Calculated properties

AMSET (r2SCAN's bands fitted to HSE06's, with spin-orbit coupling) gives monoclinic InSbO₄ (P2₁/c) (temperature: 300, bands: hse06, carriers: electrons, doping: 19) an electron mobility at 300 K (AMSET) of 200 cm²/(V s), an electron drift mobility along the second-best axis at T = 300 K from AMSET of 184 cm²/(V s), a relative contribution of polar optical phonons to electron scattering in the pure crystal at 300 K of 97 %, a Fröhlich scattering rate for electrons in the pristine material at 300 K of 33.7 per ps, an AMSET carrier mobility at an n-type doping level of 10¹⁹ cm⁻³ and T = 300 K of 160 cm²/(V s) and an AMSET n-type conductivity at 300 K for n = 10¹⁹ cm⁻³ of 257 S/cm.

AMSET without the carriers' screening of phonons (r2SCAN's bands fitted to HSE06's, with spin-orbit coupling) predicts that monoclinic Te₇S₂ (C2) (temperature: 300, bands: hse06, carriers: electrons, doping: 19) has an electron mobility at 300 K (AMSET) of 128 cm²/(V s), an electron drift mobility along the second-best axis at T = 300 K from AMSET of 120 cm²/(V s), a relative contribution of polar optical phonons to electron scattering in the pure crystal at 300 K of 78 %, a Fröhlich scattering rate for electrons in the pristine material at 300 K of 24.5 per ps, an AMSET carrier mobility at an n-type doping level of 10¹⁹ cm⁻³ and T = 300 K of 102 cm²/(V s) and an AMSET n-type conductivity at 300 K for n = 10¹⁹ cm⁻³ of 163 S/cm.